| Formula | Space group | Functional | Result |
|---|---|---|---|
| HfWCSi | R3m, rhombohedral | MACE-MPA-0 (machine-learned potential) | conventional cell volume (hexagonal axes, 12 atoms) 168.6 Å³; volume per atom 14.05 Å³ |
| cubic perovskite potassium niobate | - | DFT (PBE) | cell volume 65.30 Å³; number of formula units Z 1 |
| ruthenium tetroxide | C2/c, monoclinic | DFT (r2SCAN) | unit cell volume (Z = 4) 312.8 Å³ |
| DyVO4 | I41/amd | r²SCANh | volume of the unit cell 315.8 Å³; number of formula units Z 4 |